compound	space group	method	result
Al2C	P-3m1, no. 164	PET-OMat-S (machine-learned potential)	conventional cell volume (Z = 2) 92.16 Å³; volume per atom 15.36 Å³
Ca2LaNi	P4mm, no. 99	PBEsol	cell volume V (4 atoms) 117.5 Å³; volume per atom 29.36 Å³
Cu3O5Sr2	Immm, no. 71	PBEsol	unit cell volume (Z = 2) 244.9 Å³; volume per atom 12.25 Å³
FeK2O3	C2/c, no. 15	r2SCAN	unit cell volume (24 atoms) 362.6 Å³
Au2Cu	P-3m1, no. 164	PBE+D3(BJ)	volume of the conventional unit cell (Z = 1) 46.60 Å³; volume per atom 15.53 Å³
zinc-blende AlP	F-43m	PBE	volume of the conventional unit cell (Z = 4) 167.1 Å³
Zr4Ge4Sb3As	P4mm	r2SCAN	volume of the conventional unit cell 247.8 Å³; number of atoms in the cell 12
Al2O6SrTi	R32, no. 155	MACE-MPA-0 (machine-learned potential)	volume of the unit cell (hexagonal axes) 312.1 Å³; number of formula units Z 3; volume per atom 10.40 Å³
Au2BeBr4	I-42m, no. 121	r2SCAN	volume of the conventional unit cell 399.0 Å³; number of atoms in the cell 14; volume per atom 28.50 Å³
LaSbO4	Cmc21	SevenNet-0 (machine-learned potential)	volume of the conventional unit cell 337.5 Å³; number of atoms in the cell 24; volume per atom 14.06 Å³
As4CaCo6	P-6m2, no. 187	r2SCAN	cell volume V 146.2 Å³; number of atoms in the cell 11
Mg2Pd3Sb	P-3m1, no. 164	r2SCAN+SOC	unit-cell volume 99.37 Å³; number of atoms in the cell 6; volume per atom 16.56 Å³